crystal; symmetry; system; method; remark; result
trigonal BaZnO2; P3_121, trigonal; -; PBE0, of the electrons alone, at long wavelengths; -; "optical anisotropy Δn 0.006; index of refraction 1.893"
NaOH; P21/m; (11-1) surface, ending in O over NaH; r²SCAN+rVV10; -; calculated band gap at the surface 3.16 eV
Ta3N2S; P63/mmc; -; MS1; -; electronic density of states near the Fermi level (within about 0.4 eV) 0.500 states/eV per atom
tetragonal Ti2Pd9Sb; P4/mmm, tetragonal; -; r²SCAN; metallic, and in good metals electrons carry most of the heat; "ratio of bulk to shear moduli (K/G) 2.49; longitudinal elastic wave velocity (vl) 5.11 km s⁻¹; transverse speed of sound 2.62 km s⁻¹; mean sound velocity vm 2.93 km s⁻¹; TD 352 K; κ_min 0.94 W/mK"
rhombohedral CaV(CO3)2; R-3, rhombohedral; -; r²SCAN+U; -; "r.m.s. amplitude of thermal vibration of Ca along the c-axis at T = 298 K 0.087 Å; Ca RMS displacement ⊥ c at 298 K 0.088 Å; r.m.s. amplitude of thermal vibration of V along the c-axis at T = 298 K 0.082 Å; V RMS displacement ⊥ c at 298 K 0.070 Å; r.m.s. amplitude of thermal vibration of C along the c-axis at T = 298 K 0.087 Å; C RMS displacement ⊥ c at 298 K 0.078 Å"
Zr2Cu2In; P4/mbm; -; r²SCAN; -; "4d-projected electron count per Zr site in the occupied bands 3.2; barycentre of the filled part of the Zr 4d band referenced to the Fermi energy -2.07 eV; 3d-projected electron count per Cu site in the occupied bands 9.6; barycentre of the filled part of the Cu 3d band referenced to the Fermi energy -3.69 eV; 5s-projected electron count per In site in the occupied bands 1.2; barycentre of the filled part of the In 5s band referenced to the Fermi energy -6.26 eV"
orthorhombic KF·2H2O(110) surface; Pmc2_1, orthorhombic; top layer H, then 2 O, from the bulk band edges; r²SCAN+rVV10; -; surface IP 6.63 eV
triclinic Lu4Hf3O12; P-1, triclinic; Hf-on-Lu antisite (Hf_Lu), 2i site, fractional coordinates 0.39, 0.7, 0.87, growth regime where this defect forms most readily; r²SCAN with HSE06 band edges; further charges may be stable; "energy of formation for net charge +1 with the electron chemical potential at the VBM -4.65 eV; energy of formation for net charge -1 with the electron chemical potential at the VBM 6.06 eV"